First-principles data

At the r2SCAN with spin–orbit coupling level, hole carriers in rhombohedral TbNaS2 (R-3m) shows a highest power factor over relaxation time (300 K) of 14 ×10¹⁰ W/(m K² s), a highest power factor over relaxation time (600 K) of 39 ×10¹⁰ W/(m K² s) and a highest power factor over relaxation time (900 K) of 61 ×10¹⁰ W/(m K² s).

According to HSE06 with spin–orbit coupling, conduction electrons in monoclinic InHg2AgSe4 (Cm) has a highest power factor over relaxation time (300 K) of 0.91 ×10¹⁰ W/(m K² s), a highest power factor over relaxation time (600 K) of 2.4 ×10¹⁰ W/(m K² s) and a highest power factor over relaxation time (900 K) of 4.6 ×10¹⁰ W/(m K² s).

At the r2SCAN with spin–orbit coupling level, hole carriers in tetragonal Lu2Ba2O5 (P4/mmm) shows a highest power factor over relaxation time (300 K) of 14 ×10¹⁰ W/(m K² s), a highest power factor over relaxation time (600 K) of 34 ×10¹⁰ W/(m K² s) and a highest power factor over relaxation time (900 K) of 45 ×10¹⁰ W/(m K² s).

According to r2SCAN with spin–orbit coupling, electrons in NH4GaF4 (I4/mcm) has a highest power factor over relaxation time (300 K) of 3.0 ×10¹⁰ W/(m K² s), a highest power factor over relaxation time (600 K) of 8.4 ×10¹⁰ W/(m K² s) and a highest power factor over relaxation time (900 K) of 15 ×10¹⁰ W/(m K² s).

At the r2SCAN with spin–orbit coupling level, electrons in In4Se3 (Pnnm) (remark: The undoped crystal's own electrons and holes change the coefficient by 10 μV/K or more up to 10¹⁸ per cm³ at 600 K and up to 10¹⁹ at 900 K, and the second set's often at heavier doping and lower temperature too. Those values hang on the gap, and on giving electrons and holes the same relaxation time. r2SCAN usually makes a gap too narrow. HSE06 gives these bands a gap of 0.59 eV) shows a highest power factor over relaxation time (with a coefficient of at least 100 microvolt per K, 300 K) of 2.0 ×10¹⁰ W/(m K² s) and a highest power factor over relaxation time (with a coefficient of at least 100 microvolt per K, 600 K) of 11 ×10¹⁰ W/(m K² s).

According to HSE06 with spin–orbit coupling, holes in SrLaCuTe2S (Cmcm) has a highest power factor over relaxation time (with a coefficient of at least 100 microvolt per K, 300 K) of 4.0 ×10¹⁰ W/(m K² s).

At the r2SCAN with spin–orbit coupling level, hole carriers in trigonal ScCuS2 (P3m1) (remark: The undoped crystal's own electrons and holes change the coefficient by 10 μV/K or more up to 10¹⁸ per cm³ at 900 K, and the second set's often at heavier doping and lower temperature too. Those values hang on the gap, and on giving electrons and holes the same relaxation time. r2SCAN usually makes a gap too narrow. HSE06 gives these bands a gap of 1.89 eV) shows a highest power factor over relaxation time (300 K) of 12 ×10¹⁰ W/(m K² s), a highest power factor over relaxation time (600 K) of 37 ×10¹⁰ W/(m K² s) and a highest power factor over relaxation time (900 K) of 64 ×10¹⁰ W/(m K² s).

According to HSE06 with spin–orbit coupling, conduction electrons in rhombohedral Sc2C3N6 (R-3c) has a highest power factor over relaxation time (300 K) of 36 ×10¹⁰ W/(m K² s), a highest power factor over relaxation time (600 K) of 41 ×10¹⁰ W/(m K² s) and a highest power factor over relaxation time (900 K) of 45 ×10¹⁰ W/(m K² s).

At the HSE06 with spin–orbit coupling level, hole carriers in hexagonal WZnN2 (P63mc) shows a highest power factor over relaxation time (with a coefficient of at least 100 microvolt per K, 600 K) of 8.0 ×10¹⁰ W/(m K² s).

According to r2SCAN with spin–orbit coupling, hole carriers in double perovskite WZnSr2O6 (P21/c) has a highest power factor over relaxation time (300 K) of 37 ×10¹⁰ W/(m K² s), a highest power factor over relaxation time (600 K) of 65 ×10¹⁰ W/(m K² s) and a highest power factor over relaxation time (900 K) of 72 ×10¹⁰ W/(m K² s).

According to HSE06 with spin–orbit coupling, conduction electrons in B1 YN has a highest power factor over relaxation time (300 K) of 9.4 ×10¹⁰ W/(m K² s), a highest power factor over relaxation time (600 K) of 25 ×10¹⁰ W/(m K² s) and a highest power factor over relaxation time (900 K) of 45 ×10¹⁰ W/(m K² s).

According to r2SCAN with spin–orbit coupling, conduction electrons in hexagonal Sc2Se3O9 (P63/m) has a highest power factor over relaxation time (300 K) of 5.3 ×10¹⁰ W/(m K² s), a highest power factor over relaxation time (600 K) of 12 ×10¹⁰ W/(m K² s) and a highest power factor over relaxation time (900 K) of 16 ×10¹⁰ W/(m K² s).

At the HSE06 with spin–orbit coupling level, conduction electrons in thortveitite-type V2Cd2O7 shows a highest power factor over relaxation time (with a coefficient of at least 100 microvolt per K, 300 K) of 12 ×10¹⁰ W/(m K² s).

At the HSE06 with spin–orbit coupling level, hole carriers in orthorhombic Ti2MgO5 (Cmc21) shows a highest power factor over relaxation time (300 K) of 16 ×10¹⁰ W/(m K² s), a highest power factor over relaxation time (600 K) of 33 ×10¹⁰ W/(m K² s) and a highest power factor over relaxation time (900 K) of 40 ×10¹⁰ W/(m K² s).

At the HSE06 with spin–orbit coupling level, electrons in Bi2OSe2 (P4/nmm) shows a highest power factor over relaxation time (300 K) of 15 ×10¹⁰ W/(m K² s), a highest power factor over relaxation time (600 K) of 27 ×10¹⁰ W/(m K² s) and a highest power factor over relaxation time (900 K) of 41 ×10¹⁰ W/(m K² s).

According to HSE06 with spin–orbit coupling, conduction electrons in filled skutterudite Ru4ThP12 has a highest power factor over relaxation time (300 K) of 47 ×10¹⁰ W/(m K² s), a highest power factor over relaxation time (600 K) of 73 ×10¹⁰ W/(m K² s) and a highest power factor over relaxation time (900 K) of 91 ×10¹⁰ W/(m K² s).